At the r2SCAN+U level, VOF₂ (space group P1, triclinic) shows a bulk/shear modulus ratio of 0.66, a v_l of 5.13 km s⁻¹, a shear-wave speed c_s of 3.64 km s⁻¹, a Debye velocity of 3.94 km s⁻¹, a Debye temperature T_D of 506 K and a glass limit of κ_lat of 1.3 W/m-K.
According to r2SCAN, MgPt₃O₆ (space group Cmmm, orthorhombic) has a bulk/shear modulus ratio of 2.70, a v_l of 5.50 km s⁻¹, a shear-wave speed c_s of 2.74 km s⁻¹, a Debye velocity of 3.07 km s⁻¹, a Debye temperature T_D of 409 K and a glass limit of κ_lat of 1.2 W/m-K.